At the r2SCAN level, AgY4Na3Se6S2 [P2/m, no. 10] shows a volume of the conventional unit cell of 800.0 Å³ and a number of atoms in the cell of 32.
According to r2SCAN, Li3TaO4 [I-43m] has a unit cell volume of 593.9 Å³, a number of formula units Z of 8 and a volume per atom of 9.280 Å³.
At the PBEsol level, GaPd2Sb [Pmn21, no. 31] shows a cell volume V of 139.5 Å³ and a number of formula units Z of 2.
According to PBE, Al2Ga2SbAs3 [P-4m2, no. 115] has a volume of the conventional unit cell of 202.8 Å³ and a number of atoms in the cell of 8.
At the r2SCAN+rVV10 level, NaInSeS [I212121] shows a unit cell volume of 438.4 Å³ and a number of atoms in the cell of 16.
At the r2SCAN level, Al4Be16Rh3Re [P-43m, no. 215] shows a cell volume V of 229.0 Å³ and a number of atoms in the cell of 24.
According to LDA, Zn3MgS2Te2 [R3m, no. 160] has a volume of the conventional unit cell (hexagonal axes) of 574.3 Å³ and a number of atoms in the cell of 24.
At the r2SCAN+U level, CrSbF8 [C2/m, no. 12] shows a volume of the unit cell (40 atoms) of 641.2 Å³.
At the r2SCAN level, NiMnSrGe2 [C2, no. 5] shows a unit cell volume of 574.3 Å³, a number of atoms in the cell of 30 and a volume per atom of 19.14 Å³.
At the r2SCAN+rVV10 level, C22H20CdN6O10 [P-1] shows a cell volume of 555.8 Å³ and a number of formula units Z of 1.
According to optB88-vdW, CdDyCsSe3 [Cmcm, no. 63] has a volume of the conventional unit cell of 753.6 Å³ and a number of formula units Z of 4.
At the PBEsol level, GaIn2Zr [I4/mmm, no. 139] shows a conventional cell volume (8 atoms) of 160.8 Å³.
At the r2SCAN level, Pb2SSe [R-3m, no. 166] shows a cell volume V (hexagonal axes) of 336.4 Å³ and a number of formula units Z of 3.
According to PET-OMat-S (machine-learned potential), Mg5ZnSe4Te2 [P3m1, no. 156] has a unit-cell volume of 344.9 Å³ and a number of atoms in the cell of 12.
According to revTPSS, AuPtK5O2 [P4/mmm, no. 123] has a unit cell volume of 262.1 Å³ and a number of formula units Z of 1.
According to rigid-ion Morse (force field), SnSiO4 [P-6m2, no. 187] has a volume of the unit cell of 270.2 Å³, a number of formula units Z of 2 and a volume per atom of 22.52 Å³.